DFT (r2SCAN) gives Zr2MoC3 (P6_3/mmc) a total spin moment per formula unit of 0.00 μB.

DFT (PBEsol) predicts that La2MnRh4B4 (C2/m) (remark: another spin order may be lower) has a total spin moment per formula unit of 1.24 μB.

r2SCANh gives Rb3La2AuS4 (R-3m) a total spin moment per formula unit of 0.00 μB.

r2SCAN+rVV10 gives Ba2NiTiO5 (P4/mmm) a total spin moment per formula unit of 0.00 μB.

DFT (r2SCAN) predicts that SmPaO4 (I4_1/amd) (remark: 4f moments left out) has a total spin moment per formula unit of 0.00 μB.

r2SCAN+rVV10 gives Heusler Ni2ZrAl a total spin moment per formula unit of 0.00 μB.

r2SCAN+rVV10 predicts that CsPd2P2 (I4/mmm) has a total spin moment per formula unit of 0.00 μB.

r2SCAN+SOC predicts that Ti2FeCo (P4/mmm) has a total spin moment per formula unit of 0.94 μB.